Calculated properties

crystal, space group, method, remark, result
Ir3CaB2, "P6/mmm, no. 191", r2SCAN, -, volume of the conventional unit cell 79.56 Å³; number of atoms in the cell 6
Li2PdPb, F-43m, PBE, -, cell volume (Z = 4) 279.0 Å³; volume per atom 17.44 Å³
Ni2CaGeSi, "P4/nmm, no. 129", r2SCAN, -, unit cell volume 155.3 Å³; number of formula units Z 2
Pt3Co3Mo2CrTa3, "P-1, no. 2", HSE06, doubtful: it relaxed to a cell whose proportions differ from the given one's by over 8%, conventional cell volume 179.2 Å³; number of formula units Z 1
PbHgTe2, R-3m, PBE, -, unit cell volume (hexagonal axes) 384.9 Å³; number of formula units Z 3
PtRhNiSc, "Pmmm, no. 47", r2SCAN, -, volume of the unit cell 57.84 Å³; number of formula units Z 1
SrAg2Si2, I4/mmm, r2SCAN, -, unit cell volume (10 atoms) 201.9 Å³
KLa2RuO6, C2/m, HSEsol, not the ground state, unit cell volume 291.4 Å³; number of formula units Z 2; volume per atom 14.57 Å³
CoTiP, "Pnma, no. 62", r2SCAN, -, conventional cell volume (12 atoms) 143.9 Å³; volume per atom 11.99 Å³
CaLi2SiO4, "I-42m, no. 121", r2SCAN+rVV10, -, unit-cell volume 161.6 Å³; number of atoms in the cell 16
Al5NPAs3, "R3m, no. 160", GFN1-xTB (tight binding), -, cell volume (hexagonal axes) 591.8 Å³; number of formula units Z 3
CaRu2PN, Cmcm, r2SCAN, -, unit-cell volume 285.6 Å³; number of atoms in the cell 20
Pt4ThSr, "F-43m, no. 216", r2SCAN, -, conventional cell volume (24 atoms) 472.6 Å³
Fe3Mn, "R-3m, no. 166", MEAM (force field), -, unit-cell volume (hexagonal axes) 142.4 Å³; number of formula units Z 3
Sn2Co21B6, "Fm-3m, no. 225", r2SCAN, -, volume of the conventional unit cell 1162 Å³; number of formula units Z 4
Heusler TiRu2Al, Fm-3m, optB88-vdW, -, conventional cell volume (Z = 4) 224.9 Å³
Mg11Fe4O15, Immm, r2SCAN, -, unit cell volume 568.8 Å³; number of atoms in the cell 60; volume per atom 9.480 Å³
PbCO3, "Pmmn, no. 59", rev-vdW-DF2, -, cell volume 123.6 Å³; number of formula units Z 2
W3La2O12, "C2/c, no. 15", r2SCAN, -, conventional cell volume (68 atoms) 1034 Å³
ordered Hg0.5Zn0.5S0.5Se0.5, "R3m, no. 160", MACE-MPA-0 (machine-learned potential), -, "unit cell volume (hexagonal axes, 12 atoms) 304.1 Å³"
NiMnTe2O6, "P2_1/c, no. 14", r2SCAN+U, -, volume of the unit cell (Z = 2) 249.2 Å³
GaV3, "Cmmm, no. 65", PBE, -, unit cell volume (Z = 2) 111.7 Å³
Ga2SeS, P-6m2, r2SCAN+rVV10, -, volume of the unit cell 184.1 Å³; number of formula units Z 2
GaMgCa3, "Pm-3m, no. 221", r2SCAN, -, cell volume V (15 atoms) 451.8 Å³; volume per atom 30.12 Å³
Si, Ia-3, PBE, -, unit cell volume (16 atoms) 295.5 Å³
ZnCuAgGeTe4, "I-4, no. 82", r2SCAN, -, volume of the unit cell 460.8 Å³; number of formula units Z 2
Sn2LaNaO6, "Amm2, no. 38", PBE, -, unit cell volume 272.9 Å³; number of atoms in the cell 20; volume per atom 13.64 Å³
ZnCd3S4, "Cmmm, no. 65", AM05, -, unit cell volume 302.4 Å³; number of formula units Z 2
antiperovskite SnSr3O, -, PBE+D3, -, unit-cell volume 136.8 Å³; number of formula units Z 1; volume per atom 27.36 Å³
AuSb2, "Pa-3, no. 205", PET-OMAD-S (machine-learned potential), -, cell volume (12 atoms) 297.1 Å³
IrBi2S4Br, "C2/m, no. 12", r2SCAN+rVV10, -, unit cell volume (Z = 2) 386.1 Å³; volume per atom 24.13 Å³
Au4N3Cl3, "C2, no. 5", PBE, -, volume of the conventional unit cell 391.9 Å³; number of atoms in the cell 20